1. chalcopyrite copper gallium diselenide, Seᵢ center: r2SCAN with HSE06 band edges zero-phonon line energy E_ZPL for capture of an electron by the defect with charge +1 1.05 eV, mean phonon energy ħω for electron capture at q = +1 19 meV
2. Ge2RuNbO6 (R3): vdW-DF-C09 total magnetic moment per atom 0.00 μB/atom
3. rock-salt CsH (Fm-3m): vdW-DF2 elastic tensor component C33 25.1 GPa, elastic tensor component C44 5.3 GPa, elastic tensor component C66 5.3 GPa
4. C₈H₁₀N₄NiO₆S₂ (P-1): hybrid DFT (HSE06) calculated minimum vertical gap between the valence and conduction bands 3.63 eV
5. PbEuI₄ (C2/m): r2SCAN+rVV10 formation enthalpy -1.29 eV atom⁻¹
6. Rb₃Hg₂Br₇ (Cmmm): r2SCAN + spin-orbit coupling energy separation of the spin-split valence bands 0.00 meV, α (VB spin splitting) 0.00 eV Å, conduction band spin-splitting energy 0.00 meV, linear spin-splitting coefficient of the conduction band 0.00 eV Å
7. V2Rh3Zn (P4/mmm): DFT (r2SCAN) average QTAIM charge of V 1.16 e, average QTAIM charge of Rh -0.89 e, average QTAIM charge of Zn 0.36 e
8. titanium monoselenide (P-6m2): DFT (r2SCAN) shear modulus 85.8 GPa, Young's modulus E 209 GPa
9. Sb₂Se (P1): r2SCAN+rVV10 atomic volume 31.6 Å³ per atom
10. orthorhombic LaFeO₃(100) on top of orthorhombic BaSiN₂(010): r2SCAN+rVV10 interfacial work of separation 0.78 J m-2, shortest nearest-neighbour distance across the interface 2.63 Å, interface dipole Δ 2.30 eV
11. Ba₂Pd₆ZnSn (C2/m): DFT (r2SCAN) ε′(633 nm) 2.1, Im(ε) at 633 nm 19
12. SrLaGaO4 (Cmcm): DFT (r2SCAN) mh* along b 2.0 mₑ, hole effective mass along the a axis 2.2 mₑ, c-axis hole mass mh,c 3.4 mₑ